First-principles data

Crystal; Method; Interface energy [J/m²]
AlP(001) covered by Gd₃Si₅; r²SCAN; 0.43